{"compound": "Ru2HfAl", "space_group": "P4/mmm", "method": "DFT (r2SCAN)", "wavelength (dip in reflectance) [nm]": 660, "reflectance (dip in reflectance) [%]": 35}
{"compound": "Sc2Zn16In", "space_group": "R3m", "method": "DFT (r2SCAN)", "wavelength (dip in reflectance) [nm]": 620, "reflectance (dip in reflectance) [%]": 59}
{"compound": "Sr2AgGaN", "space_group": "P21/m", "method": "DFT (r2SCAN)", "wavelength (dip in reflectance) [nm]": 490, "reflectance (dip in reflectance) [%]": 29}
{"compound": "Sr5Ag2N", "space_group": "Fmmm", "method": "r²SCAN+rVV10", "wavelength (dip in reflectance) [nm]": 550, "reflectance (dip in reflectance) [%]": 30}
{"compound": "MoGaGe", "space_group": "Fdd2", "method": "DFT (r2SCAN)", "wavelength (dip in reflectance) [nm]": 440, "reflectance (dip in reflectance) [%]": 42}
{"compound": "ScHfPd4Ga2", "space_group": "P-6m2", "method": "DFT (r2SCAN)", "wavelength (dip in reflectance) [nm]": 580, "reflectance (dip in reflectance) [%]": 33}
{"compound": "Y3Zn4Ga4", "space_group": "Immm", "method": "DFT (r2SCAN)", "wavelength (dip in reflectance) [nm]": 520, "reflectance (dip in reflectance) [%]": 39}
{"compound": "Ba2Cu6P5", "space_group": "I4/mmm", "method": "DFT (r2SCAN)", "wavelength (dip in reflectance) [nm]": 510, "reflectance (dip in reflectance) [%]": 17}